DFT results

BiCdSe$_2$I (C2/m) by r²SCAN+rVV10 -> ΔH$_f$ -0.6 eV/atom
antiperovskite Sc$_3$BIn (Pm$\bar{3}$m) by LDA -> average DOS within approximately ±0.2 eV of the Fermi level 1.127 states/eV per atom
CrIr$_3$B (P6$_3$/mmc) by r²SCAN -> maximum local magnetic moment 2.76 μB, J$_s$ 0.00 T, absolute spin polarisation at the Fermi level 0.0 %, energy of the lowest non-ferromagnetic order relative to the ferromagnetic state -67.6 meV per magnetic atom
Na2Tl2SiSe4 (C2/c) by DD-r²SCANH with spin-orbit coupling -> calculated band gap E$_g$ 2.9 eV